DFT results

cubic ZnS(110)/cubic Si(100), coincidence cell 4 by r²SCAN+rVV10 -> minimum interfacial distance 2.17 Å
Fm-3m LaBi(100) on I213 Hg3S2Cl2(100) by r²SCAN+rVV10 -> minimum interfacial distance 2.75 Å, interfacial dipole shift -1.00 eV
Fm-3m Pd(111) on P63/mmc Na3P(10-10), fit 3 by r²SCAN+rVV10 -> minimum interfacial distance 2.24 Å, interfacial dipole shift 3.46 eV
tetragonal Nb₄N₅(100)/monoclinic Zn₂V₂O₇(111) by r²SCAN+rVV10 -> minimum interfacial distance 1.96 Å, interfacial dipole shift -2.19 eV
fcc Al(100)/monoclinic Ba₂ZnO₃(001) by r²SCAN+rVV10 -> minimum interfacial distance 1.78 Å, interfacial dipole shift 2.70 eV
orthorhombic ThS₂(100)/cubic Si(100) by r²SCAN+rVV10 -> minimum interfacial distance 2.13 Å
orthorhombic SrRuO₃(010)/scheelite-type SrZnF₄(001) by r²SCAN+rVV10 -> minimum interfacial distance 2.09 Å, interfacial dipole shift -0.0933 eV
I41md NbP(001) on Pca21 HfO2(100) by r²SCAN+rVV10 -> minimum interfacial distance 2.03 Å
FeB-type ZrGe(001)/orthorhombic YF₃(101) by r²SCAN+rVV10 -> minimum interfacial distance 2.14 Å, interfacial dipole shift 0.49 eV
orthorhombic VB(001)/orthorhombic GeS(100) by r²SCAN+rVV10 -> minimum interfacial distance 1.89 Å, interfacial dipole shift 0.32 eV
L12 NbIr₃(111)/orthorhombic Al₄CO₄(010) by r²SCAN+rVV10 -> minimum interfacial distance 2.10 Å, interfacial dipole shift 0.21 eV
TiSi₂(010) (Cmcm)/hexagonal MoTe₂(0001) by r²SCAN+rVV10 -> minimum interfacial distance 2.72 Å, interfacial dipole shift -0.587 eV